A disordered solid solution of GdxY1−xNbO4 (x = 0.375) [C2/c, no. 15] was studied in r2SCAN, where its symmetric Margules parameter W equals 0.017 eV per shared site, its ρ equals 6.03 g/cm³ and its deviation from Vegard's law, (V − V_Vegard)/V_Vegard equals 0.0 %.